DFT results

VASP (PBEsol) run on BAs doped to 10^19.05 cm⁻³ with beryllium and grown at 900 °C in 10^0 bar of hydrogen with the anion chemical potential a fraction 1 of the way from the anion-poor to the anion-rich limit finished: log10 p (cm^-3) = 19.05, acceptor level above the valence band maximum = 0.0454 eV, log₁₀(solubility/cm⁻³) = 19.87, thermodynamic supersaturation = -0.366 eV
VASP (PBEsol with hybrid band edges) run on ZnTe containing 10^17.4 As atoms/cm³, grown at 920 °C and anion richness 0.65 (0 = anion-poor, 1 = anion-rich) finished: log10 p (cm^-3) = 17.48, log10 of the compensating charge density in e/cm³ = 13.76, thermodynamic supersaturation = -0.608 eV
Our DFT code (r2SCAN) run on crystal of GaAs with zinc doping of 10^17.9 per cm³, thermally annealed at 425 °C following 800 °C growth at anion share 0.94 under hydrogen at 10^−1.5 bar finished: log10 p (cm^-3) = 17.83, log10 of the compensating charge density in e/cm³ = 15.61, log₁₀(solubility/cm⁻³) = 20.33, thermodynamic supersaturation = -1.03 eV
VASP (PBEsol with hybrid band edges) run on crystal of silicon grown at 750 °C with boron impurities at a density of 10^20 cm⁻³ finished: log10 p (cm^-3) = 20.00, acceptor level above the valence band maximum = 0.0274 eV, log10 of the compensating charge density in e/cm³ = 12.42
VASP (PBEsol with hybrid band edges) run on crystal of InP with zinc doping of 10^17.3 per cm³, thermally annealed at 475 °C following 950 °C growth at anion share 0.33 under hydrogen at 10^−1 bar finished: log10 p (cm^-3) = 17.27, log10 of the compensating charge density in e/cm³ = 14.78, log₁₀(solubility/cm⁻³) = 19.66, thermodynamic supersaturation = -0.821 eV
Our DFT code (r2SCAN) run on AlSb containing 10^20.4 Be atoms/cm³, grown at 850 °C and anion richness 1 (0 = anion-poor, 1 = anion-rich) finished: log10 p (cm^-3) = 20.39, acceptor level above the valence band maximum = 0.0293 eV, thermodynamic supersaturation = 0.0583 eV
Our DFT code (r2SCAN) run on Cu2O containing 10^15.1 K atoms/cm³, grown at 880 °C and anion richness 0 (0 = anion-poor, 1 = anion-rich) finished: log10 p (cm^-3) = 20.26, acceptor level above the valence band maximum = 0.145 eV, log10 of the compensating charge density in e/cm³ = 16.11
Our DFT code (r2SCAN) run on ZnSe containing 10^19.5 Li atoms/cm³, grown at 800 °C and anion richness 1 (0 = anion-poor, 1 = anion-rich) finished: log10 p (cm^-3) = 19.48, acceptor level above the valence band maximum = 0.0820 eV, thermodynamic supersaturation = -0.191 eV
HSE (25% exact exchange in Si, 33% in Ge) defect energies with mass action run on crystal of silicon grown at 1000 °C with gallium impurities at a density of 10^19.47 cm⁻³ finished: log10 p (cm^-3) = 19.47, log10 of the compensating charge density in e/cm³ = 12.33, thermodynamic supersaturation = -0.120 eV
HSE06 defect energies in mass-action equilibrium run on CuAlO2, doped with 10^20.7 cm⁻³ Mg, grown at 1100 °C with anion share 0.6 and copper share 1 and 10^−0.5 bar of hydrogen, annealed at 550 °C (remark: hydrogen from H2 or its compound with the anion, whichever gives it the lower chemical potential) finished: log10 p (cm^-3) = 18.37, log10 of the compensating charge density in e/cm³ = 14.9
Our DFT code (r2SCAN) run on WSe2, doped with 10^18.9 cm⁻³ As, grown at 1025 °C with anion share 0.25 finished: log10 p (cm^-3) = 18.46, acceptor level above the valence band maximum = 0.0903 eV, thermodynamic supersaturation = -0.444 eV
VASP (PBEsol with hybrid band edges) run on GaP containing 10^17.2 Mg atoms/cm³, grown at 900 °C and anion richness 0.6 (0 = anion-poor, 1 = anion-rich) finished: log10 p (cm^-3) = 17.17, acceptor level above the valence band maximum = 0.0392 eV, log10 of the compensating charge density in e/cm³ = 14.41, thermodynamic supersaturation = -0.389 eV